At the r2SCAN level, La2Ni3Zn14 (R-3m) shows a net magnetic moment per formula unit of 0.00 μB. At the MVS level, MnS2 (manganese disulfide) (P-3m1) (remark: other calculations of this phase find no net moment) shows a total magnetic moment per formula unit of 3.00 μB.